DFT results

Formula & Space group & Theory & Result \\
\hline
ScGa3Al3Sb7 & R3m, no. 160 & DFT-r2SCAN & mean electron mass 0.10 m_e \\
KTlCu2F6 & I422, no. 97 & r2SCAN+U & volume 14 Å³/atom \\